First-principles data

Crystal	Space group	Functional	Result
Sn2Au9Ag	P-1	DFT (r2SCAN)	energy above the ground-state hull 85 meV atom⁻¹; cohesive energy 3.33 eV atom⁻¹; electronic density of states at the Fermi level N(EF) 0.31 per eV per atom; Sommerfeld constant without mass enhancement 8.8 mJ/(mol K²); calculated density 14.31 g cm⁻³; formation energy with SOC 0.023 eV atom⁻¹
ZnCu6Mg6	P6/mmm	DFT (r2SCAN)	energy above the ground-state hull 99 meV atom⁻¹; cohesive energy 2.74 eV atom⁻¹; electronic density of states at the Fermi level N(EF) 0.30 per eV per atom; Sommerfeld constant without mass enhancement 9.2 mJ/(mol K²); calculated density 4.81 g cm⁻³
ZrNi2Ge3	I4/mmm	DFT (r2SCAN)	energy above the ground-state hull 36 meV atom⁻¹; cohesive energy 4.93 eV atom⁻¹; electronic density of states at the Fermi level N(EF) 0.31 per eV per atom; Sommerfeld constant without mass enhancement 4.44 mJ/(mol K²); calculated density 7.72 g cm⁻³
Au3Pd2Ba3	Cmcm	DFT (r2SCAN)	energy above the ground-state hull 17 meV atom⁻¹; cohesive energy 3.80 eV atom⁻¹; electronic density of states at the Fermi level N(EF) 0.31 per eV per atom; Sommerfeld constant without mass enhancement 5.84 mJ/(mol K²); calculated density 8.70 g cm⁻³; formation energy with SOC -0.721 eV atom⁻¹